Calculated properties

[DFT (r2SCAN)] SrHg3 (space group P63/mmc), (10-11) surface, ending in Hg over Sr: outward shift δz of outer Hg atoms with respect to mid-slab = -0.13 Å
[DFT (r2SCAN)] (001) AlSr3N3 surface (space group No. 14), outermost layer Sr, subsurface N: outward shift δz of outer Sr atoms with respect to mid-slab = 0.08 Å
[DFT (r2SCAN)] (10-10) Zn6Nd2Ge3 surface (space group No. 189), outermost layer Ge, subsurface Nd: outward shift δz of outer Ge atoms with respect to mid-slab = 0.06 Å
[r²SCAN+rVV10] (0001) Mo2Ta2O11 surface (space group No. 166), outermost layer O, subsurface Mo: outward shift δz of outer O atoms with respect to mid-slab = -0.02 Å
[DFT (r2SCAN)] (100) In3Ir surface (space group No. 62), outermost layer In, subsurface Ir: outward shift δz of outer In atoms with respect to mid-slab = -0.26 Å
[DFT (r2SCAN)] (130) AlAu3Mg2 surface (space group No. 65), outermost layer half a plane of Mg2Al, subsurface Au: outward shift δz of outer Mg atoms with respect to mid-slab = -0.16 Å, outward shift δz of outer Al atoms with respect to mid-slab = -0.45 Å
[r²SCAN+rVV10] rock-salt SnTe (space group Fm-3m), (111) surface, ending in half a plane of Te over Sn: outward shift δz of outer Te atoms with respect to mid-slab = 0.16 Å
[DFT (r2SCAN)] (103) Cr2DySi2 surface (space group No. 139), outermost layer Cr, subsurface Si: outward shift δz of outer Cr atoms with respect to mid-slab = -0.11 Å
[DFT (r2SCAN)] (100) Rh2As surface (space group No. 225), outermost layer half a plane of As, subsurface 2 Rh: outward shift δz of outer As atoms with respect to mid-slab = -0.31 Å
[r²SCAN+U] MnGa2TeO8 (space group Cmmm), (010) surface, ending in 2 O over MnGa2TeO4: outward shift δz of outer O atoms with respect to mid-slab = 0.03 Å
[DFT (r2SCAN)] Hf2Ga (space group I4/mcm), (100) surface, ending in Hf over Ga: outward shift δz of outer Hf atoms with respect to mid-slab = -0.28 Å
[DFT (r2SCAN)] calcium tungstate (CaWO4) (space group No. 13), (11-1) surface, outermost layer O, subsurface O and O: outward shift δz of outer O atoms with respect to mid-slab = 0.37 Å
[DFT (r2SCAN)] (0001) hexagonal sodium phosphide surface, outermost layer Na, subsurface NaP: outward shift δz of outer Na atoms with respect to mid-slab = -0.07 Å
[DFT (r2SCAN)] (10-1) BiSr3O6 surface (space group No. 14), outermost layer O, subsurface O and O: outward shift δz of outer O atoms with respect to mid-slab = -0.57 Å
[DFT (r2SCAN)] cobalt distannide (CoSn2) (space group No. 140), (110) surface, outermost layer half a plane of Sn, subsurface Sn: outward shift δz of outer Sn atoms with respect to mid-slab = -0.10 Å
[DFT (r2SCAN)] CeN (space group Fm-3m), (111) surface, ending in half a plane of N over Ce: outward shift δz of outer N atoms with respect to mid-slab = -0.65 Å
[r²SCAN+rVV10] barium ditelluride (BaTe2) (space group No. 62), (001) surface, outermost layer Te, subsurface Ba: outward shift δz of outer Te atoms with respect to mid-slab = 0.04 Å
[DFT (r2SCAN)] (31-1) Pd2MnZn2O8 surface (space group No. 12), outermost layer O, subsurface O and PdO: outward shift δz of outer O atoms with respect to mid-slab = -0.04 Å
[r²SCAN+rVV10] (001) SrGeS3 surface (space group No. 12), outermost layer SrS3, subsurface 2 Ge: outward shift δz of outer S atoms with respect to mid-slab = 0.09 Å, outward shift δz of outer Sr atoms with respect to mid-slab = -0.24 Å
[r²SCAN+rVV10] (102) Bi2MnCa surface (space group No. 129), outermost layer MnBi, subsurface Ca: outward shift δz of outer Mn atoms with respect to mid-slab = -0.30 Å, outward shift δz of outer Bi atoms with respect to mid-slab = 0.32 Å
[r²SCAN+rVV10] zirconium molybdate (ZrMo2O8) (space group No. 164), (0001) surface, outermost layer O, subsurface Mo: outward shift δz of outer O atoms with respect to mid-slab = 0.02 Å
[DFT (r2SCAN)] NdN (space group Fm-3m), (100) surface, ending in NdN over NdN: outward shift δz of outer Nd atoms with respect to mid-slab = -0.07 Å, outward shift δz of outer N atoms with respect to mid-slab = -0.17 Å
[DFT (r2SCAN)] Cu2InSeS2 (space group Cc), (010) surface, ending in CuS over InSe: outward shift δz of outer S atoms with respect to mid-slab = 0.14 Å, outward shift δz of outer Cu atoms with respect to mid-slab = -0.58 Å
[DFT (r2SCAN)] (0001) In2Pd4YSr surface (space group No. 187), outermost layer half a plane of Sr, subsurface Pd: outward shift δz of outer Sr atoms with respect to mid-slab = -0.21 Å